Within r2SCAN+rVV10, without spin-orbit coupling, SrMgNiH4 in P213, #198 is found to have a mean electron mass of 1.28 electron masses.
Within r²SCAN, fluorite CdF2 ((001)-plane biaxial strain: +2.4%, cell clamped out of plane) is found to have a mean electron mass of 0.40 electron masses. In experiments on unstrained CdF2 (Fm-3m), the electron mass is 0.4 m_e.
B2NP in P3m1 (-0.75% biaxial strain in the (0001) plane) was studied in r²SCAN, where its mean electron mass equals 0.40 electron masses.
Within r²SCAN, Cs2AgSbCl6 double perovskite in Fm-3m, #225 ((111) in-plane biaxial strain of +1.2%) is found to have a mean electron mass of 0.36 electron masses.
InAlSb2 in P3m1, #156 was studied in r²SCAN, where its mean electron mass equals 0.09 electron masses.
rock-salt CaTe was studied in PBEsol, where its mean electron mass equals 0.33 electron masses.
Within LDA, vacancy-ordered double perovskite Cs2SnCl6 (at a pressure of 6 GPa) is found to have a mean electron mass of 0.32 electron masses.
Sn2GeSi7 in Cm, #8 ((010)-plane biaxial strain: +2%, cell clamped out of plane) was studied in PBE (remark: doubtful: the gap is so narrow that the bands may be inverted), where its mean electron mass equals 0.27 electron masses.
InGa5B2O12 in P21/m was studied in r²SCAN, where its mean electron mass equals 0.33 electron masses.
Within GLLB-SC, an ultrathin sheet of HfZrS4 in P2/m, #10 (1L) (remark: doubtful) is found to have a mean electron mass of 0.44 electron masses.
zinc-blende GaAs (+2.25% [110]/[001] shear strain) was studied in mBJ+SOC, where its mean electron mass equals 0.08 electron masses. As measured, unstrained GaAs (F-43m) has an electron mass of 0.067 m_e (bulk).
Within LAK, YInGa2O6 in P-3m1, #164 is found to have a mean electron mass of 0.33 electron masses.
Within PBE, cubic BN ((111) in-plane biaxial strain of -0.5%) is found to have a mean electron mass of 0.38 electron masses.
rock-salt SrS in Fm-3m (+2.4% biaxial strain in the (001) plane) was studied in PBE (remark: doubtful), where its mean electron mass equals 0.43 electron masses.
Within r2SCAN+D4, TaNS in Pmmn, #59 is found to have a mean electron mass of 0.54 electron masses.
Within LDA+U, GeSiO4 in I-4, #82 is found to have a mean electron mass of 1.14 electron masses.
La2ZnO4 in I4/mmm, #139 was studied in r²SCAN, where its mean electron mass equals 0.59 electron masses.
Within PBE, O3-NaScO2 ((0001) in-plane biaxial strain of +2%) is found to have a mean electron mass of 1.25 electron masses.
Ca3NSb in Pm-3m was studied in LDA, where its mean electron mass equals 0.14 electron masses.
C in Fd-3m (+1.6% uniaxial strain along [001]) was studied in PBEsol, where its mean electron mass equals 0.39 electron masses. Experiment gives unstrained C (diamond, Fd-3m) an electron mass of 0.386 m_e (single crystal, conductivity, time-resolved cyclotron resonance).
SnS2 in I-42d was studied in PBEsol, where its mean electron mass equals 0.29 electron masses.
Within LDA, half-Heusler TiCoSb is found to have a mean electron mass of 2.02 electron masses.
Lu2VPO8 in I-4m2, #119 was studied in PBEsol, where its mean electron mass equals 1.74 electron masses.
Within r²SCAN, BaCaS2 in R-3m, #166 is found to have a mean electron mass of 0.45 electron masses.
Ba2PbWO6 in I4/m, #87 was studied in PBEsol, where its mean electron mass equals 0.66 electron masses.
Within WC, rock-salt CaS in Fm-3m, #225 is found to have a mean electron mass of 0.40 electron masses.
Within AM05+U, MgZnO2 in P4/mmm, #123 (+3% [001]/[100] shear strain) is found to have a mean electron mass of 0.26 electron masses.
M'-type DyTaO4 was studied in r²SCAN, where its mean electron mass equals 1.87 electron masses.
NaSbF6 in Fm-3m was studied in LDA, where its mean electron mass equals 0.83 electron masses.
pyrite FeS2 in Pa-3, #205 (at a pressure of 20 GPa) was studied in PBE, where its mean electron mass equals 0.32 electron masses.
Within r²SCAN, 2H-WS2 in P63/mmc, #194 is found to have a mean electron mass of 0.55 electron masses.
Within RPBE+D3, CsAu in Pm-3m, #221 ((110) in-plane biaxial strain of +1.2%) (remark: doubtful) is found to have a mean electron mass of 0.32 electron masses.